DFT results

## Sn3As3P (space group I2_13, cubic), temperature: 900, bands: hse06, carriers: holes, doping: 19
strained cells' stresses (r²SCAN+rVV10) results
longitudinal modulus, as AMSET was given it: 83 GPa

## calcio-olivine (calcium orthosilicate)
strained cells' stresses (r²SCAN) results
longitudinal modulus, as AMSET was given it: 169 GPa

## Ba2AgScO4 (space group P4/mmm, tetragonal)
strained cells' stresses (r²SCAN) results
longitudinal modulus, as AMSET was given it: 139 GPa

## Ag2AlBSe4 (space group I-4)
strained cells' stresses (r²SCAN) results
longitudinal modulus, as AMSET was given it: 92 GPa